Simulation summary

[HSE06] Mg3GeC2N6 (space group C2/m): unit cell volume (Z = 2) = 282.8 Å³, volume per atom = 11.78 Å³
[CHGNet 0.3.0 (machine-learned potential)] barium zinc oxide (BaZnO2) (space group P3121): unit cell volume (12 atoms) = 211.3 Å³, volume per atom = 17.61 Å³
[PBE] LaIrS3 (space group Pnma): unit cell volume = 395.0 Å³, number of atoms in the cell = 20
[r²SCAN] ordered V3Ge0.5Sn0.5 (space group Pm-3): unit cell volume (8 atoms) = 113.3 Å³
[r²SCAN+rVV10] K3NdTb2S6 (space group C2/m): unit cell volume = 630.0 Å³, number of formula units Z = 2
[PBEsol] AgCuTi (space group P3m1): unit cell volume = 44.75 Å³, number of formula units Z = 1
[PET-MAD-S 1.6+D3(BJ) (machine-learned potential)] β-bismuth(I) iodide: unit cell volume (Z = 8) = 650.5 Å³
[WC] Cs2TlPO4 (space group Imm2): unit cell volume = 335.1 Å³, number of formula units Z = 2
[r²SCAN] Ca3Pd6Ga2 (space group Im-3m): unit cell volume = 859.3 Å³, number of atoms in the cell = 44
[r²SCAN+U] CsFe2AuO5 (space group Pmma): unit cell volume = 304.7 Å³, number of formula units Z = 2
[r²SCAN] PdCu4Zn5 (space group P4/mmm): unit cell volume (10 atoms) = 127.5 Å³
[r²SCAN] Hf2SbAs (space group P63/mmc): unit cell volume = 173.2 Å³, number of formula units Z = 2
[r²SCAN] NaLa2Ir (space group Fm-3m): unit cell volume (Z = 4) = 410.2 Å³
[r²SCAN] Hg2Ga2S3Te (space group Pm): unit cell volume = 206.5 Å³, number of atoms in the cell = 8
[HSE06] In4AlAs3Sb2 (space group Imm2): unit cell volume = 596.1 Å³, number of formula units Z = 2
[WC] HgZn2S2Te (space group P3m1): unit cell volume = 292.2 Å³, number of formula units Z = 2
[PBEsol] ZnC4H4SeS3 (space group P1): unit cell volume = 218.3 Å³, number of formula units Z = 1, volume per atom = 16.80 Å³
[r²SCAN+rVV10] ytterbium dibromide (YbBr2) (space group Pbcn): unit cell volume (Z = 4) = 380.6 Å³
[r²SCAN] NbMnCo (space group Imma): unit cell volume = 160.2 Å³, number of formula units Z = 4, volume per atom = 13.35 Å³
[PBEsol] BaSn (space group Cmcm): unit cell volume (Z = 4) = 304.8 Å³
[r²SCAN] Ta3MnFe8 (space group R3m): unit cell volume (hexagonal axes) = 475.6 Å³, number of formula units Z = 3
[PBEsol] Er2Rh3Zn (space group P-3m1): unit cell volume (Z = 2) = 200.6 Å³, volume per atom = 16.72 Å³
[PBEsol] LaOsSiH2 (space group P63/mmc): unit cell volume (10 atoms) = 134.3 Å³, volume per atom = 13.43 Å³
[MACE-MPA-0+D3(BJ) (machine-learned potential)] Sr3CaS2O2 (space group Cmmm): unit cell volume = 344.4 Å³, number of formula units Z = 2
[r²SCAN+D3(BJ)] K2NaGaH6 (space group Fm-3m): unit cell volume (Z = 4) = 507.8 Å³, volume per atom = 12.69 Å³
[OFR2] Pt2Al3 (space group P-3m1): unit cell volume (Z = 1) = 79.15 Å³, volume per atom = 15.83 Å³
[PBEsol] perovskite neodymium scandium oxide: unit cell volume = 254.8 Å³, number of atoms in the cell = 20
[PBEsol] ScAuPd4 (space group F-43m): unit cell volume = 389.2 Å³, number of atoms in the cell = 24, volume per atom = 16.21 Å³
[PBEsol] CsErZnSe3 (space group Cmcm): unit cell volume (24 atoms) = 690.0 Å³
[GFN1-xTB (tight binding)] Ti3SiC4 (space group P-43m): unit cell volume = 92.82 Å³, number of atoms in the cell = 8
[PBEsol] MgPtMnO4 (space group Imma): unit cell volume (28 atoms) = 322.9 Å³
[r²SCAN] boron nitride (BN) (space group Amm2): unit cell volume (Z = 30) = 1466 Å³